NbVCrRu [P4mm] by r2SCAN meta-GGA → shear modulus 89.0 GPa, Young's modulus 228 GPa, ν 0.28, D_calc 8.76 g/cm³, K 173 GPa, AU 0.56
YNiCuSn [F-43m] by r2SCAN meta-GGA → shear modulus 39.5 GPa, Young's modulus 106 GPa, ν 0.34, D_calc 7.94 g/cm³, K 110 GPa, AU 0.06
BaSO4-type NaBH4 by r2SCAN meta-GGA → shear modulus 13.0 GPa, Young's modulus 32.5 GPa, ν 0.25, D_calc 1.18 g/cm³, K 21.7 GPa, AU 0.05 [expt.: NaBH4 (Fm-3m): bulk modulus 15 GPa; NaBH4 (face-centred cubic, Fm-3m): density 1.074 g/cm³]
Co2FeAl [Fm-3m] by r2SCAN meta-GGA → shear modulus 120 GPa, Young's modulus 302 GPa
Co2B2O5 [P-1] by r2SCAN+U → shear modulus 49.9 GPa, Young's modulus 134 GPa, ν 0.34, D_calc 4.16 g/cm³, K 131 GPa, AU 1.5
K3NaSn3Se8 [P4/nbm] by r2SCAN+rVV10 → shear modulus 11 GPa, Young's modulus 27 GPa
La5AuTe4 [I4/m] by r2SCAN+rVV10 → shear modulus 28.1 GPa, Young's modulus 72.8 GPa, ν 0.30, D_calc 7.04 g/cm³, K 59.8 GPa, AU 2.2
CaAgGa2 [Pnma] by r2SCAN meta-GGA → shear modulus 38.8 GPa, Young's modulus 97.4 GPa, ν 0.25, D_calc 6.03 g/cm³, K 65.9 GPa, AU 0.14
FeGeSbO6 [P-31c] by r2SCAN+U → shear modulus 104 GPa, Young's modulus 264 GPa, ν 0.28, D_calc 6.09 g/cm³, K 191 GPa, AU 0.15
Mn3Si6O16 [P-1] by r2SCAN+U+rVV10 → shear modulus 32 GPa, Young's modulus 82 GPa
ZrSe5 [Cmcm] by r2SCAN+rVV10 → shear modulus 14 GPa, Young's modulus 36 GPa
AgAl3As2Te2 [P-4m2] by r2SCAN+rVV10 → shear modulus 24.9 GPa, Young's modulus 65.8 GPa, ν 0.32, D_calc 4.69 g/cm³, K 62.0 GPa, AU 0.43
BaCu2(TeO3)2Cl2 [P2_1] by r2SCAN meta-GGA → shear modulus 22.1 GPa, Young's modulus 56.8 GPa, ν 0.29, D_calc 4.98 g/cm³, K 43.3 GPa, AU 1.2
Ba2TaSe2S2 [I4/mmm] by r2SCAN+rVV10 → shear modulus 33.4 GPa, Young's modulus 85.5 GPa, ν 0.28, D_calc 5.96 g/cm³, K 63.9 GPa, AU 0.89
Pd5Zn [Cmmm] by r2SCAN meta-GGA → shear modulus 48.5 GPa, Young's modulus 133 GPa, ν 0.37, D_calc 11.3 g/cm³, K 177 GPa
MgIn2SnP4 [I-42m] by r2SCAN+rVV10 → shear modulus 31 GPa, Young's modulus 81 GPa
C9H19NO7 [P1] by r2SCAN+rVV10 → shear modulus 7.5 GPa, Young's modulus 20.0 GPa, ν 0.33, D_calc 1.50 g/cm³, K 18.8 GPa, AU 2.6
Y2RhGa [P4/mmm] by r2SCAN meta-GGA → shear modulus 34.4 GPa, Young's modulus 91.3 GPa, ν 0.33, D_calc 6.79 g/cm³, K 86.9 GPa, AU 0.19
Y2MgIr4Ga3 [P-4m2] by r2SCAN meta-GGA → shear modulus 26.2 GPa, Young's modulus 74.0 GPa, ν 0.41, D_calc 10.8 g/cm³, K 137 GPa, AU 1.2
Hf5TiC5 [C2/m] by r2SCAN meta-GGA → shear modulus 156 GPa, Young's modulus 378 GPa, ν 0.21, D_calc 11.5 g/cm³, K 217 GPa, AU 0.04
Sc2TeO6 [P42/mnm] by r2SCAN meta-GGA → shear modulus 96 GPa, Young's modulus 247 GPa
ZnCrN2 [I-42d] by r2SCAN meta-GGA → shear modulus 75.1 GPa, Young's modulus 198 GPa, ν 0.32, D_calc 5.39 g/cm³, K 184 GPa, AU 0.62
BaCaMg2Rh [P4/mmm] by r2SCAN meta-GGA → shear modulus 18.9 GPa, Young's modulus 48.4 GPa, ν 0.28, D_calc 3.69 g/cm³, K 36.4 GPa, AU 0.90
inverse spinel Zn2SnO4 [Imma] by r2SCAN meta-GGA → shear modulus 65 GPa, Young's modulus 173 GPa